Simulation summary

According to DFT-r2SCAN, As1 Fe1 Te1 (space group P21/c, #14) (at T = 600 K) has an a-axis lattice thermal conductivity of 8.3 W/m-K, a phonon thermal conductivity along b of 8.8 W/m-K and a LTC along the c-axis of 9.2 W/m-K.
At the r2SCAN+rVV10 level, K2 Se3 Sn1 (space group P-1, #2) (at T = 300 K) shows a κ_L of 0.63 W/m-K, a lattice thermal conductivity without isotope scattering of 0.63 W/m-K, a polycrystalline lattice thermal conductivity (100 nm grain size) of 0.54 W/m-K, a phonon thermal diffusivity D_ph of 0.51 mm²/s, a volumetric heat capacity at constant volume of 1.23 MJ/(m³ K) and a heat-capacity-weighted relative anharmonic linewidth (% of phonon frequency) of 5.0.
At the r2SCAN+rVV10 level, GeTeSe (space group P21/m) (at 300 K) shows a κ_L of 1.6 W/m-K, a lattice thermal conductivity without isotope scattering of 1.6 W/m-K, a polycrystalline lattice thermal conductivity (100 nm grain size) of 1.2 W/m-K, a phonon thermal diffusivity D_ph of 1.0 mm²/s, a volumetric heat capacity at constant volume of 1.49 MJ/(m³ K) and a heat-capacity-weighted relative anharmonic linewidth (% of phonon frequency) of 3.0.
At the DFT-r2SCAN level, B2CS (space group I-42d) (at 600 K) shows an a-axis lattice thermal conductivity of 53 W/m-K, a phonon thermal conductivity along b of 53 W/m-K and a LTC along the c-axis of 57 W/m-K.